Computed values

Formula  Space group  Functional  Result
KLiFeSe2  I-4m2  DFT-r2SCAN  volume of the conventional unit cell (10 atoms) 231.9 Å³
CdPdF6  R-3  PET-OMAD-S (machine-learned potential)  volume of the conventional unit cell (hexagonal axes, 24 atoms) 328.8 Å³
rock-salt barium monosulfide  -  r²SCAN+D3(BJ)  volume of the conventional unit cell (Z = 4) 261.1 Å³; volume per atom 32.64 Å³
AlIn2N2Sb  Cm  DFT-r2SCAN  volume of the conventional unit cell 224.3 Å³; number of atoms in the cell 12
Os2NBr8  C2/m  r²SCAN+rVV10  volume of the conventional unit cell 646.8 Å³; number of formula units Z 2; volume per atom 29.40 Å³
FePt4PdP  P4/mmm  DFT-r2SCAN  volume of the conventional unit cell 104.3 Å³; number of formula units Z 1; volume per atom 14.90 Å³
HfSn3Si2Ge2O16  Pmm2  DFT-PBE  volume of the conventional unit cell (Z = 1) 257.4 Å³
D022 tantalum trialuminide  -  PET-MAD-S 1.6 (machine-learned potential)  volume of the conventional unit cell 124.9 Å³; number of atoms in the cell 8
D023 hafnium trialuminide  -  MACE-MPA-0 (machine-learned potential)  volume of the conventional unit cell (Z = 4) 270.7 Å³; volume per atom 16.92 Å³
CoPtNi2  R3m  DFT-PBE  volume of the conventional unit cell (hexagonal axes, Z = 3) 148.9 Å³
ScCuSe2  R-3m  DFT-HSE06  volume of the conventional unit cell (hexagonal axes, Z = 3) 303.8 Å³
In17NbSb6S36  Pm  HSEsol  volume of the conventional unit cell (Z = 1) 1384 Å³
Zr4Ga3Al  Pmm2  r²SCAN+SOC  volume of the conventional unit cell 155.5 Å³; number of formula units Z 1
K2TaTlPo4  I-42m  r²SCAN+rVV10  volume of the conventional unit cell 621.4 Å³; number of atoms in the cell 16
Ni2Co5Pt3  P3m1  PET-OMat-S (machine-learned potential)  volume of the conventional unit cell 126.4 Å³; number of atoms in the cell 10
GST-124 (GeSb2Te4)  R-3m  DFT-r2SCAN  volume of the conventional unit cell (hexagonal axes, 21 atoms) 627.5 Å³; volume per atom 29.88 Å³
NaMnSe2  P3m1  DFT-r2SCAN  volume of the conventional unit cell 99.92 Å³; number of formula units Z 1; volume per atom 24.98 Å³
Ti3MoAl2C2  P3m1  r²SCAN+D3(BJ)-ATM+SOC  volume of the conventional unit cell 107.7 Å³; number of atoms in the cell 8
KBiZr2O6  P4/mmm  optB88-vdW  volume of the conventional unit cell (Z = 1) 142.9 Å³
Si2HCl5  P21/c  r²SCAN+D3(BJ)  volume of the conventional unit cell 835.8 Å³; number of atoms in the cell 32
copper (Cu)  -  DFT-PBEsol  volume of the conventional unit cell (4 atoms) 44.88 Å³
Hf2N2O  C2/m  BEEF-vdW  volume of the conventional unit cell 273.0 Å³; number of formula units Z 4
Ca2BiNbO6  C2/m  DFT-HSE06  volume of the conventional unit cell (20 atoms) 277.3 Å³
C20H22N2NiO10S2  P-1  r²SCAN+rVV10  volume of the conventional unit cell (Z = 1) 550.6 Å³
InF  I4/mmm  rVV10  volume of the conventional unit cell (Z = 4) 188.4 Å³
La3Y3Nb2O14  Pm  DFT-r2SCAN  volume of the conventional unit cell (22 atoms) 307.9 Å³
SnRu2Se4  P21/c  r²SCAN+rVV10  volume of the conventional unit cell (Z = 8) 1118 Å³
rutile tin(IV) oxide  -  revTPSS  volume of the conventional unit cell (6 atoms) 74.90 Å³; volume per atom 12.48 Å³
Ni3PtAl4  Pmmm  PET-OMat-S (machine-learned potential)  volume of the conventional unit cell 102.3 Å³; number of formula units Z 1
Ca4Ti2SiGeO12  I4/mmm  DFT-PBEsol  volume of the conventional unit cell (40 atoms) 424.1 Å³; volume per atom 10.60 Å³
tungsten diarsenide (WAs2)  C2/m  PET-OMAD-S (machine-learned potential)  volume of the conventional unit cell (Z = 4) 200.9 Å³
CsCl-type TmCd  Pm-3m  SCAN  volume of the conventional unit cell (Z = 1) 48.34 Å³; volume per atom 24.17 Å³